Computed values

When MgAl4HfN6 in Cm is calculated with DFT (PBEsol), the cell volume (Z = 2) is 275.2 Å³ and the volume per atom is 11.47 Å³.
We ran r²SCAN+U on Fe<sub>4</sub>Ti<sub>2</sub>O<sub>9</sub> in C2/c and found that its cell volume is 629.4 Å³ and its number of atoms in the cell is 60.